DFT results

Sn6S5Se (space group C2/m) by HSE => unit cell volume (Z = 2) 601.4 Å³, volume per atom 25.06 Å³
HfTa5C6 (space group P-3m1) by GGA-PBEsol => cell volume V (Z = 1) 133.8 Å³, volume per atom 11.15 Å³